Crystal  Space group  Theory  Excess of the least direct gap over the band gap by DD-r2SCANH [eV]
InAlTeO₆  P312  DD-r2SCANH with spin-orbit coupling  0.12
KYGeS4  P21  DD-r2SCANH with spin-orbit coupling  0.01